According to SevenNet-0 (machine-learned potential), the lithium titanium lead oxide LiTiPb2O6 (No. 146) has a conventional cell volume (hexagonal axes) of 389.8 Å³ and a number of atoms in the cell of 30.

At the r2SCAN+rVV10 level, the Ti-Ni-Cu compound TiNi5Cu2 (No. 139) shows a unit-cell volume (16 atoms) of 176.6 Å³.

According to r2SCAN, In4AsSb3 (No. 160) has a unit-cell volume (hexagonal axes) of 804.5 Å³ and a number of formula units Z of 3.

According to AM05, In2Li2SiSe6 (No. 9) has a unit-cell volume of 1130 Å³ and a number of formula units Z of 4.

At the r2SCAN level, CsCO2N4 (No. 2) shows a unit-cell volume (Z = 2) of 245.0 Å³.

According to LDA, fluorite-type platinum dialuminide (No. 225) has a unit cell volume of 200.8 Å³ and a number of formula units Z of 4.

According to WC, the Mo-Zn compound MoZn4 (No. 229) has a volume of the conventional unit cell (10 atoms) of 196.3 Å³.

At the PBEsol level, θ-tantalum nitride shows a unit cell volume (2 atoms) of 21.24 Å³ and a volume per atom of 10.62 Å³.